Calculated properties

actinium bromide (AcBr₃) (P6₃/m) was studied in DFT-r2SCAN, where its total magnetic moment equals 0.00 μB per formula unit.
Within r2SCAN+rVV10, Cs₂NpBr₆ (Fm-3m) is found to have a total magnetic moment of 0.00 μB/formula unit.
Within rev-vdW-DF2, MgIBr (P3m1) is found to have a net magnetic moment of 0.00 μB/formula unit.
BaSr₂TiO₅ (P4/ncc) was studied in r2SCAN+U, where its M_tot per f.u. equals 0.00 Bohr magnetons.
Within DFT-HSE06, Ca5Sn2As6 (Pbam) is found to have a net magnetic moment of 0.00 μB per formula unit.
Within DFT-HSE06, LiAg2FeF6 (Fm-3m) is found to have a magnetic moment of 0.00 μB/formula unit.
Within DFT-r2SCAN, CaNb₂AlC₂ (P6₃/mmc) is found to have a magnetic moment of 0.00 μB per formula unit.
CsSrRu₄Ge₂As₂ (P4/mmm) was studied in DFT-r2SCAN, where its magnetic moment equals 0.00 μB/formula unit.
NaMgFeF₆ (R3) was studied in r2SCAN+U, where its total spin moment equals 0.00 μB per formula unit.
Ca₂RhH₆ (Fm-3m) was studied in r2SCAN+rVV10, where its net moment per formula unit equals 0.00 μB.
Within r2SCAN+U, Li3Ni4SbO8 (P-1) is found to have a magnetic moment of 0.00 μB per formula unit.
BaPb₂TeO₈ (C2/m) was studied in DFT-r2SCAN, where its magnetic moment equals 0.00 μB/formula unit.
CaLaFe4Ge4 (P4/mmm) was studied in AM05 (remark: another spin order may be lower), where its magnetic moment per formula unit equals 8.99 μB.
FeCo₄Al (C2/m) was studied in DFT-r2SCAN, where its M_tot per f.u. equals 9.7 Bohr magnetons.
Within r2SCAN+U, Ni₃SiO₅ (P2₁/m) is found to have a net magnetic moment of 1.00 μB/formula unit.
Within DFT-r2SCAN, TaCo6Zn (Fm-3m) is found to have a magnetic moment per formula unit of 7.11 μB.
Ca2Co3Cu (R-3m) was studied in DFT-PBEsol (remark: another spin order may be lower), where its net moment per formula unit equals 3.30 μB.
Within r2SCAN+rVV10, LaAg2BiTe4 (P2/m) is found to have a magnetic moment of 0.00 μB per formula unit.
orthorhombic antiperovskite Ca₃AsN was studied in r2SCAN+rVV10, where its magnetic moment equals 0.00 μB per formula unit.
CsLiB₂C₁₄ (P-6m2) was studied in DFT-r2SCAN, where its total magnetic moment equals 0.00 μB/formula unit.
Within DFT-r2SCAN, Zn₈Se₇S (F-43m) is found to have a total spin moment of 0.00 μB per formula unit.
Within DFT-r2SCAN, Sc2Ir3Cu6Zn6 (I4/mmm) is found to have a net moment of 0.00 μB/formula unit.
NaFeP2O8 (P-1) was studied in r2SCAN+U, where its total magnetic moment per formula unit equals 0.00 μB.
Within HSEsol, rock-salt NbC (Fm-3m) is found to have a total spin moment of 0.00 μB/formula unit.